DFT results

TiSn2O4 (P4_2/mbc) by r2SCAN meta-GGA → separation between the self-trapped electron level and the bottom of the conduction band 0.98 eV, electron self-trapping energy 0.31 eV